{"formula": "BaTaNbO6", "sg": "P2/m", "xc": "r²SCANh", "unit-cell volume [Å³]": 247.9, "number of formula units Z": 2}
{"formula": "Cd2AlNO2", "sg": "Cmc21", "xc": "r²SCAN+D3(BJ)", "unit-cell volume (24 atoms) [Å³]": 328.5}
{"formula": "SrPt2P2", "sg": "P4/nmm", "xc": "r2SCAN", "unit-cell volume [Å³]": 180.6, "number of formula units Z": 2, "volume per atom [Å³]": 18.06}
{"formula": "C10H8AgClN2", "sg": "C2/c", "xc": "r²SCAN+rVV10", "unit-cell volume [Å³]": 892.3, "number of atoms in the cell": 88}
{"formula": "Tl2UTcO6", "sg": "Fm-3m", "xc": "r2SCAN", "unit-cell volume [Å³]": 566.0, "number of formula units Z": 4, "volume per atom [Å³]": 14.15}
{"formula": "HfB12 (hafnium dodecaboride)", "sg": "Fm-3m", "xc": "SCAN+rVV10", "unit-cell volume (Z = 4) [Å³]": 396.7, "volume per atom [Å³]": 7.629}
{"formula": "RuNiCu3Al5", "sg": "P4mm", "xc": "HSE06", "unit-cell volume (Z = 1) [Å³]": 129.7}
{"formula": "YAl2BN4", "sg": "P2/m", "xc": "MS0", "unit-cell volume (8 atoms) [Å³]": 77.15}
{"formula": "V2TcOs", "sg": "Fm-3m", "xc": "r2SCAN", "unit-cell volume (Z = 4) [Å³]": 217.3}
{"formula": "rock salt strontium polonide", "xc": "r²SCAN+rVV10", "unit-cell volume (Z = 4) [Å³]": 316.0}
{"formula": "Zr3TiN4", "sg": "Pm-3m", "xc": "r2SCAN", "unit-cell volume [Å³]": 92.16, "number of formula units Z": 1}
{"formula": "CGeSi4", "sg": "P3m1", "xc": "PET-OMAD-S (machine-learned potential)", "unit-cell volume (Z = 2) [Å³]": 204.2}
{"formula": "ordered PbS0.2Se0.4Te0.4", "sg": "R3m", "xc": "PBEsol", "unit-cell volume (hexagonal axes) [Å³]": 891.3, "number of atoms in the cell": 30}
{"formula": "A15 Mo3Pt", "xc": "PBEsol", "unit-cell volume (Z = 2) [Å³]": 121.5}
{"formula": "Sc2HfPd3", "sg": "Cmmm", "xc": "r2SCAN", "unit-cell volume [Å³]": 217.8, "number of atoms in the cell": 12}
{"formula": "Ca2PbI6", "sg": "P-31m", "xc": "r²SCAN+D3(BJ)", "unit-cell volume [Å³]": 372.7, "number of formula units Z": 1, "volume per atom [Å³]": 41.41}
{"formula": "Cd2SSe", "sg": "P-4m2", "xc": "PBEsol", "unit-cell volume [Å³]": 104.3, "number of atoms in the cell": 4, "volume per atom [Å³]": 26.08}
{"formula": "Ba2SrAg", "sg": "Pnma", "xc": "r2SCAN", "unit-cell volume [Å³]": 765.9, "number of formula units Z": 4}
{"formula": "ZrTa3Si2", "sg": "Fmm2", "xc": "BEEF-vdW", "unit-cell volume (24 atoms) [Å³]": 405.5}
{"formula": "HfSi2O6", "sg": "Ibam", "xc": "r2SCAN", "unit-cell volume [Å³]": 586.1, "number of atoms in the cell": 36, "volume per atom [Å³]": 16.28}
{"formula": "LiZnBO3", "sg": "C222_1", "xc": "r2SCAN", "unit-cell volume (24 atoms) [Å³]": 207.4}
{"formula": "Y2Fe14Co3", "sg": "R-3m", "xc": "r2SCAN", "unit-cell volume (hexagonal axes, 57 atoms) [Å³]": 775.2}
{"formula": "NbMo", "sg": "Amm2", "xc": "PBEsol", "unit-cell volume [Å³]": 260.4, "number of formula units Z": 8}
{"formula": "MnFePt2", "sg": "Pmmm", "xc": "r2SCAN", "unit-cell volume (4 atoms) [Å³]": 57.16}
{"formula": "CsCl-type thallous chloride", "xc": "r²SCANh", "unit-cell volume (Z = 1) [Å³]": 56.56}
{"formula": "CeAs2P3", "sg": "P2_1/m", "xc": "r2SCAN", "unit-cell volume [Å³]": 262.8, "number of atoms in the cell": 12}
{"formula": "TiRuO3", "sg": "R-3", "xc": "PBEsol", "unit-cell volume (hexagonal axes) [Å³]": 305.6, "number of atoms in the cell": 30}
{"formula": "Au2HPS4", "sg": "P1", "xc": "HSE06", "unit-cell volume [Å³]": 223.5, "number of atoms in the cell": 8, "volume per atom [Å³]": 27.94}
{"formula": "Hf2ZnC", "sg": "Cmcm", "xc": "PBEsol", "unit-cell volume (16 atoms) [Å³]": 245.0}
{"formula": "GaAlSb2", "sg": "Cm", "xc": "PET-MAD-S 1.6 (machine-learned potential)", "unit-cell volume [Å³]": 467.7, "number of atoms in the cell": 16}
{"formula": "Sn2Ge3SiN8", "sg": "Cm", "xc": "PBEsol", "unit-cell volume [Å³]": 301.3, "number of formula units Z": 2}
{"formula": "C14H24Si2", "sg": "C2/m", "xc": "HSE06+D3", "unit-cell volume (80 atoms) [Å³]": 780.9}